Calculated properties

According to r2SCAN + spin-orbit coupling, valence-band holes in Ba3AsN (P6_3/mmc) (remark: The undoped crystal's own electrons and holes change the coefficient by 10 μV/K or more up to 10¹⁸ per cm³ at 900 K, and the second set's often at heavier doping and lower temperature too. Those values hang on the gap, and on giving electrons and holes the same relaxation time. r2SCAN usually makes a gap too narrow. HSE06 gives these bands a gap of 1.40 eV) has a Seebeck coefficient at 300 K (doping 1e+18 per cm³) of 357 μV/K, a Seebeck coefficient at 300 K (doping 1e+19 per cm³) of 176 μV/K, a Seebeck coefficient at 300 K (doping 1e+20 per cm³) of 69 μV/K and a Seebeck coefficient at 300 K (doping 1e+21 per cm³) of 55 μV/K.